We ran r2SCAN on AlAu6Pd2 (space group C2/m) and found that its plasma frequency is 6.59 eV, its rms Fermi velocity is 9.54 ×10⁵ m/s, its resistivity times mean free path is 11.3 ×10⁻¹⁶ Ω m², its lowest plasma frequency is 6.43 eV, its highest plasma frequency is 6.81 eV and its resistivity times mean free path along best axis is 10.5 ×10⁻¹⁶ Ω m².
When ZnZr7 (space group P4/mmm) is calculated with r2SCAN, the plasma frequency is 3.24 eV, the rms Fermi velocity is 2.86 ×10⁵ m/s, the resistivity times mean free path is 14.4 ×10⁻¹⁶ Ω m², the lowest plasma frequency is 2.90 eV, the highest plasma frequency is 3.39 eV and the resistivity times mean free path along best axis is 13.2 ×10⁻¹⁶ Ω m².
We ran r2SCAN on GaNbAu2 (space group P4/mmm) and found that its plasma frequency is 6.33 eV, its rms Fermi velocity is 7.77 ×10⁵ m/s, its resistivity times mean free path is 10.0 ×10⁻¹⁶ Ω m², its lowest plasma frequency is 5.08 eV, its highest plasma frequency is 6.87 eV and its resistivity times mean free path along best axis is 8.49 ×10⁻¹⁶ Ω m².
When Bi2SnGa2 (space group I4/mmm) is calculated with r²SCAN+rVV10, the plasma frequency is 7.65 eV, the rms Fermi velocity is 11.6 ×10⁵ m/s, the resistivity times mean free path is 10.2 ×10⁻¹⁶ Ω m², the lowest plasma frequency is 7.07 eV, the highest plasma frequency is 7.92 eV and the resistivity times mean free path along best axis is 9.48 ×10⁻¹⁶ Ω m².
We ran r2SCAN on IrTl2K2O6 (space group C2/m) and found that its plasma frequency is 1.33 eV, its rms Fermi velocity is 1.98 ×10⁵ m/s, its resistivity times mean free path is 68.0 ×10⁻¹⁶ Ω m², its lowest plasma frequency is 0.20 eV, its highest plasma frequency is 1.72 eV and its resistivity times mean free path along best axis is 39.1 ×10⁻¹⁶ Ω m².
We ran r2SCAN on Y3In2Al (space group P4/mmm) and found that its plasma frequency is 3.54 eV, its rms Fermi velocity is 5.32 ×10⁵ m/s, its resistivity times mean free path is 23.3 ×10⁻¹⁶ Ω m², its lowest plasma frequency is 2.99 eV, its highest plasma frequency is 3.78 eV and its resistivity times mean free path along best axis is 21.1 ×10⁻¹⁶ Ω m².
When BiAgPd2 (space group P4/mmm) is calculated with r2SCAN, the plasma frequency is 4.90 eV, the rms Fermi velocity is 7.16 ×10⁵ m/s, the resistivity times mean free path is 15.2 ×10⁻¹⁶ Ω m², the lowest plasma frequency is 4.77 eV, the highest plasma frequency is 5.14 eV and the resistivity times mean free path along best axis is 13.0 ×10⁻¹⁶ Ω m².
When In7La (space group Fm-3m) is calculated with r2SCAN, the plasma frequency is 5.97 eV, the rms Fermi velocity is 8.38 ×10⁵ m/s and the resistivity times mean free path is 12.8 ×10⁻¹⁶ Ω m².
We ran r2SCAN on Al3Ru4P (space group Pmmm) and found that its plasma frequency is 5.69 eV, its rms Fermi velocity is 6.00 ×10⁵ m/s, its resistivity times mean free path is 10.8 ×10⁻¹⁶ Ω m², its lowest plasma frequency is 4.88 eV, its highest plasma frequency is 6.16 eV and its resistivity times mean free path along best axis is 9.10 ×10⁻¹⁶ Ω m².
When Ir5V (space group Cmmm) is calculated with r2SCAN, the plasma frequency is 5.82 eV, the rms Fermi velocity is 5.70 ×10⁵ m/s, the resistivity times mean free path is 9.12 ×10⁻¹⁶ Ω m², the lowest plasma frequency is 4.44 eV, the highest plasma frequency is 6.68 eV and the resistivity times mean free path along best axis is 7.21 ×10⁻¹⁶ Ω m².
When Zn2AgBa8 (space group C2/m) is calculated with r2SCAN, the plasma frequency is 1.79 eV, the rms Fermi velocity is 2.30 ×10⁵ m/s, the resistivity times mean free path is 37.6 ×10⁻¹⁶ Ω m², the lowest plasma frequency is 1.53 eV, the highest plasma frequency is 2.09 eV and the resistivity times mean free path along best axis is 28.4 ×10⁻¹⁶ Ω m².
We ran r²SCAN+rVV10 on Zr2InS4 (space group P2/m) and found that its plasma frequency is 2.85 eV, its rms Fermi velocity is 4.71 ×10⁵ m/s, its resistivity times mean free path is 29.4 ×10⁻¹⁶ Ω m², its lowest plasma frequency is 1.47 eV, its highest plasma frequency is 3.57 eV and its resistivity times mean free path along best axis is 19.2 ×10⁻¹⁶ Ω m².
We ran r2SCAN on La2YAu2Zn2Si4 (space group Immm) and found that its plasma frequency is 3.58 eV, its rms Fermi velocity is 5.26 ×10⁵ m/s, its resistivity times mean free path is 21.0 ×10⁻¹⁶ Ω m², its lowest plasma frequency is 3.05 eV, its highest plasma frequency is 3.86 eV and its resistivity times mean free path along best axis is 18.3 ×10⁻¹⁶ Ω m².
When Sr2PdAu (space group P21/m) is calculated with r2SCAN, the plasma frequency is 3.81 eV, the rms Fermi velocity is 6.23 ×10⁵ m/s, the resistivity times mean free path is 23.0 ×10⁻¹⁶ Ω m², the lowest plasma frequency is 2.96 eV, the highest plasma frequency is 4.55 eV and the resistivity times mean free path along best axis is 17.1 ×10⁻¹⁶ Ω m².
When Au4Cu3Ni (space group Pmmm) is calculated with r2SCAN, the plasma frequency is 6.59 eV, the rms Fermi velocity is 7.86 ×10⁵ m/s, the resistivity times mean free path is 9.42 ×10⁻¹⁶ Ω m², the lowest plasma frequency is 6.49 eV, the highest plasma frequency is 6.72 eV and the resistivity times mean free path along best axis is 9.09 ×10⁻¹⁶ Ω m².
When Ru3NbTi2 (space group P4/mmm) is calculated with r2SCAN, the plasma frequency is 3.95 eV, the rms Fermi velocity is 4.34 ×10⁵ m/s, the resistivity times mean free path is 15.6 ×10⁻¹⁶ Ω m², the lowest plasma frequency is 2.67 eV, the highest plasma frequency is 4.45 eV and the resistivity times mean free path along best axis is 12.7 ×10⁻¹⁶ Ω m².
When Ca2MnNi4Ge3 (space group P-4m2) is calculated with r2SCAN, the plasma frequency is 3.12 eV, the rms Fermi velocity is 3.51 ×10⁵ m/s, the resistivity times mean free path is 18.4 ×10⁻¹⁶ Ω m², the lowest plasma frequency is 1.52 eV, the highest plasma frequency is 3.67 eV and the resistivity times mean free path along best axis is 13.4 ×10⁻¹⁶ Ω m².
When GaAg2GeS4 (space group I-4) is calculated with r2SCAN, the plasma frequency is 1.02 eV, the rms Fermi velocity is 1.80 ×10⁵ m/s, the resistivity times mean free path is 107 ×10⁻¹⁶ Ω m², the lowest plasma frequency is 0.92 eV, the highest plasma frequency is 1.07 eV and the resistivity times mean free path along best axis is 95.8 ×10⁻¹⁶ Ω m².
When Zr5La (space group P-6m2) is calculated with r2SCAN, the plasma frequency is 2.95 eV, the rms Fermi velocity is 2.90 ×10⁵ m/s, the resistivity times mean free path is 19.2 ×10⁻¹⁶ Ω m², the lowest plasma frequency is 2.17 eV, the highest plasma frequency is 3.27 eV and the resistivity times mean free path along best axis is 16.8 ×10⁻¹⁶ Ω m².
When Co2Ba2As2N (space group P-1) is calculated with r2SCAN, the plasma frequency is 1.50 eV, the rms Fermi velocity is 2.33 ×10⁵ m/s, the resistivity times mean free path is 55.3 ×10⁻¹⁶ Ω m², the lowest plasma frequency is 1.12 eV, the highest plasma frequency is 1.86 eV and the resistivity times mean free path along best axis is 40.2 ×10⁻¹⁶ Ω m².
We ran r2SCAN on Pt4NiFe4 (space group I4/mmm) and found that its plasma frequency is 5.21 eV, its rms Fermi velocity is 4.27 ×10⁵ m/s, its resistivity times mean free path is 11.9 ×10⁻¹⁶ Ω m², its lowest plasma frequency is 5.07 eV, its highest plasma frequency is 5.28 eV and its resistivity times mean free path along best axis is 10.8 ×10⁻¹⁶ Ω m².
We ran r2SCAN on CrPN3 (space group Amm2) and found that its plasma frequency is 1.06 eV, its rms Fermi velocity is 1.59 ×10⁵ m/s, its resistivity times mean free path is 78.8 ×10⁻¹⁶ Ω m², its lowest plasma frequency is 0.79 eV, its highest plasma frequency is 1.21 eV and its resistivity times mean free path along best axis is 63.7 ×10⁻¹⁶ Ω m².
When LaAg4Ga2 (space group Cmmm) is calculated with r2SCAN, the plasma frequency is 5.01 eV, the rms Fermi velocity is 6.55 ×10⁵ m/s, the resistivity times mean free path is 13.8 ×10⁻¹⁶ Ω m², the lowest plasma frequency is 4.86 eV, the highest plasma frequency is 5.29 eV and the resistivity times mean free path along best axis is 13.2 ×10⁻¹⁶ Ω m².
When Au4CaSi2 (space group Cmmm) is calculated with r2SCAN, the plasma frequency is 6.05 eV, the rms Fermi velocity is 8.35 ×10⁵ m/s, the resistivity times mean free path is 12.1 ×10⁻¹⁶ Ω m², the lowest plasma frequency is 5.67 eV, the highest plasma frequency is 6.35 eV and the resistivity times mean free path along best axis is 11.6 ×10⁻¹⁶ Ω m².